Computed values

r²SCAN+U gives SrMnO2I (space group Cmcm) a density of 4.64 g/cm³ and an energy above competing phases of -38 meV/atom.
rev-vdW-DF2 predicts that mullite-type BiMn2O5 has a formation energy of -1.75 eV per atom.
DFT-r2SCAN gives V2WPt8 (space group C2/m) a mean Bader basin volume (V) of 9.3 Å³, a mean Bader basin volume (W) of 12.5 Å³ and a mean Bader basin volume (Pt) of 16.7 Å³.
DFT-PBEsol predicts that TiTa4Mo (space group C2/m) (+1.5% uniaxial strain along [100], other dimensions held) has a density of states within about 0.2 eV of the Fermi level of 1.334 states/eV per atom, an energy relative to the unstrained cell of 3.485 meV/atom and a uniaxial stress, positive in tension of 4.169 GPa.